DFT results

Formula; Symmetry; Functional; Result
tetragonal Ni-Pt-Al compound Ni3PtAl4; P4/mmm; r²SCAN; "energy above hull 37 meV/atom; cohesive energy 5.00 eV/atom; states at Fermi level 0.39 per eV per atom; unenhanced Sommerfeld coefficient 7.28 mJ/(mol K²); density 8.01 g/cm³; formation energy with spin-orbit coupling -0.740 eV/atom"
monoclinic Ca-Sn-Bi compound Ca8Sn2Bi; C2/m; r²SCAN; "energy above hull 98 meV/atom; cohesive energy 2.89 eV/atom; states at Fermi level 0.33 per eV per atom; unenhanced Sommerfeld coefficient 8.5 mJ/(mol K²); density 3.32 g/cm³; formation energy with spin-orbit coupling -0.568 eV/atom"
Tl3Ca2CeSe6; C2/m; r²SCAN+rVV10; "energy above hull 62 meV/atom; cohesive energy 4.04 eV/atom; states at Fermi level 0.53 per eV per atom; unenhanced Sommerfeld coefficient 14.9 mJ/(mol K²); density 6.34 g/cm³; formation energy with spin-orbit coupling -1.343 eV/atom"
Ni4ZnSn; C2/m; r²SCAN; "energy above hull 104 meV/atom; cohesive energy 3.96 eV/atom; states at Fermi level 0.62 per eV per atom; unenhanced Sommerfeld coefficient 8.70 mJ/(mol K²); density 9.39 g/cm³; formation energy with spin-orbit coupling -0.070 eV/atom"
CoCu2Al7; P4/mnc; r²SCAN; "energy above hull 10 meV/atom; cohesive energy 4.03 eV/atom; states at Fermi level 0.26 per eV per atom; unenhanced Sommerfeld coefficient 6.0 mJ/(mol K²); density 4.36 g/cm³"
monoclinic Zn-Ga-Bi compound ZnGa4Bi; C2/m; r²SCAN; "energy above hull 119 meV/atom; cohesive energy 2.41 eV/atom; states at Fermi level 0.20 per eV per atom; unenhanced Sommerfeld coefficient 2.82 mJ/(mol K²); density 7.09 g/cm³; formation energy with spin-orbit coupling 0.119 eV/atom"
tetragonal Cs-Pb-Sn compound CsPbSn; P4/nmm; r²SCAN; "energy above hull 26 meV/atom; cohesive energy 2.56 eV/atom; states at Fermi level 0.21 per eV per atom; unenhanced Sommerfeld coefficient 1.50 mJ/(mol K²); density 6.00 g/cm³; formation energy with spin-orbit coupling -0.302 eV/atom"
orthorhombic AlGa2PdPt2Zr3; Amm2; r²SCAN; "energy above hull 8 meV/atom; cohesive energy 5.65 eV/atom; states at Fermi level 0.23 per eV per atom; unenhanced Sommerfeld coefficient 4.95 mJ/(mol K²); density 9.83 g/cm³; formation energy with spin-orbit coupling -1.003 eV/atom"
tetragonal Sc-Pd-Cu compound Sc2Pd9Cu; P4/mmm; r²SCAN; "energy above hull 26 meV/atom; cohesive energy 4.66 eV/atom; states at Fermi level 0.96 per eV per atom; unenhanced Sommerfeld coefficient 27.1 mJ/(mol K²); density 10.12 g/cm³"
trigonal Y-Pd-Ga compound Y2PdGa6; P-3m1; r²SCAN; "energy above hull 43 meV/atom; cohesive energy 3.91 eV/atom; states at Fermi level 0.38 per eV per atom; unenhanced Sommerfeld coefficient 8.01 mJ/(mol K²); density 7.03 g/cm³"
orthorhombic La4CoInSb (lanthanum cobalt indium antimonide); Cmcm; r²SCAN; "energy above hull 57 meV/atom; cohesive energy 4.25 eV/atom; states at Fermi level 0.65 per eV per atom; unenhanced Sommerfeld coefficient 10.64 mJ/(mol K²); density 6.38 g/cm³; formation energy with spin-orbit coupling -0.629 eV/atom"
cubic RhSi64 (rhodium silicide); P-43m; r²SCAN; "energy above hull 42 meV/atom; cohesive energy 4.66 eV/atom; states at Fermi level 0.11 per eV per atom; unenhanced Sommerfeld coefficient 17.6 mJ/(mol K²); density 2.44 g/cm³"
Sr5BiNi2O10; I4/mmm; r²SCAN+U; "energy above hull 66 meV/atom; states at Fermi level 0.15 per eV per atom; unenhanced Sommerfeld coefficient 6.3 mJ/(mol K²); density 6.16 g/cm³; formation energy with spin-orbit coupling -2.190 eV/atom"
SrCa2LaS4; P2/m; r²SCAN; "energy above hull 52 meV/atom; cohesive energy 5.12 eV/atom; states at Fermi level 0.26 per eV per atom; unenhanced Sommerfeld coefficient 4.80 mJ/(mol K²); density 3.66 g/cm³"
cubic Zr-Ti-Ni compound ZrTiNi4; F-43m; r²SCAN; "energy above hull 94 meV/atom; cohesive energy 5.20 eV/atom; states at Fermi level 1.04 per eV per atom; unenhanced Sommerfeld coefficient 14.70 mJ/(mol K²); density 7.95 g/cm³"
rhombohedral Sc-Mg-Cu compound Sc2Mg2Cu3; R-3m; r²SCAN; "energy above hull 65 meV/atom; cohesive energy 3.44 eV/atom; states at Fermi level 0.48 per eV per atom; unenhanced Sommerfeld coefficient 7.98 mJ/(mol K²); density 4.41 g/cm³"